## CsGa(SeO4)2 [C2/m, No. 12]
r2SCAN meta-GGA results
electron density of states mass: 0.60 m_e
effective density of conduction states at 300 K: 1.2e+19 per cm³
distance to the next conduction band: 1.29 eV
hole mass: 4.0 m_e
hole density of states mass: 5.9 m_e
effective density of valence states at 300 K: 3.6e+20 per cm³

## C9H18ClN [P21, No. 4]
r2SCAN+rVV10 results
electron density of states mass: 1.4 m_e
effective density of conduction states at 300 K: 4.4e+19 per cm³
distance to the next conduction band: 0.46 eV
hole mass: 39 m_e
hole density of states mass: 19 m_e
effective density of valence states at 300 K: 2.1e+21 per cm³

## Na2SrU2O7 [I4/mmm]
r2SCAN+U results
electron density of states mass: 15 m_e
effective density of conduction states at 300 K: 1.5e+21 per cm³
distance to the next conduction band of its spin: 0.00 eV
hole density of states mass: 34 m_e
effective density of valence states at 300 K: 4.9e+21 per cm³
distance to the next valence band of its spin: 0.00 eV

## Rb11O5Br [C2/m, No. 12]
r2SCAN+rVV10 results
electron density of states mass: 0.44 m_e
effective density of conduction states at 300 K: 7.4e+18 per cm³
distance to the next conduction band: 1.82 eV
hole mass: 2.7 m_e
hole density of states mass: 4.9 m_e
effective density of valence states at 300 K: 2.7e+20 per cm³

## angelellite (Fe4O3(AsO4)2) [P-1]
r2SCAN+U results
electron density of states mass: 12 m_e
effective density of conduction states at 300 K: 1.1e+21 per cm³
distance to the next conduction band of its spin: 0.03 eV
hole mass: 5.6 m_e
hole density of states mass: 8.6 m_e
effective density of valence states at 300 K: 6.3e+20 per cm³

## NaBiW2O8 [I-4, No. 82]
r2SCAN meta-GGA results
electron density of states mass: 4.9 m_e
effective density of conduction states at 300 K: 2.7e+20 per cm³
distance to the next conduction band: 0.74 eV
hole mass: 1.8 m_e
hole density of states mass: 3.8 m_e
effective density of valence states at 300 K: 1.8e+20 per cm³

## C14H14N2 [P-1, No. 2]
r2SCAN+rVV10 results
electron density of states mass: 6.1 m_e
effective density of conduction states at 300 K: 3.7e+20 per cm³
distance to the next conduction band: 0.02 eV
hole mass: 11 m_e
hole density of states mass: 9.6 m_e
effective density of valence states at 300 K: 7.5e+20 per cm³

## Ca3MoO6 [C2/m]
r2SCAN meta-GGA results
electron density of states mass: 1.7 m_e
effective density of conduction states at 300 K: 5.8e+19 per cm³
distance to the next conduction band: 0.26 eV
hole mass: 6.9 m_e
hole density of states mass: 17 m_e
effective density of valence states at 300 K: 1.7e+21 per cm³

## Rb3Zn2NiF9 [P-3m1, No. 164]
r2SCAN+U results
electron density of states mass: 12 m_e
effective density of conduction states at 300 K: 1e+21 per cm³
distance to the next conduction band of its spin: 0.02 eV
hole mass: 1.3 m_e
hole density of states mass: 2.7 m_e
effective density of valence states at 300 K: 1.1e+20 per cm³

## KYZnCl6 [P-31c, No. 163]
r2SCAN+rVV10 results
electron density of states mass: 2.0 m_e
effective density of conduction states at 300 K: 7e+19 per cm³
distance to the next conduction band: 0.00 eV
hole mass: 9.4 m_e
hole density of states mass: 15 m_e
effective density of valence states at 300 K: 1.5e+21 per cm³

## Na2Sr3PaSe6 [C2/m, No. 12]
r2SCAN+rVV10 results
electron density of states mass: 4.2 m_e
effective density of conduction states at 300 K: 2.2e+20 per cm³
distance to the next conduction band of its spin: 0.01 eV
distance to the conduction bottom of the other spin: 0.15 eV
hole density of states mass: 17 m_e
effective density of valence states at 300 K: 1.8e+21 per cm³

## LaHI2 [R3m, No. 160]
r2SCAN+rVV10 results
electron density of states mass: 2.4 m_e
effective density of conduction states at 300 K: 9.6e+19 per cm³
distance to the next conduction band: 0.33 eV
hole mass: 1.6 m_e
hole density of states mass: 3.3 m_e
effective density of valence states at 300 K: 1.5e+20 per cm³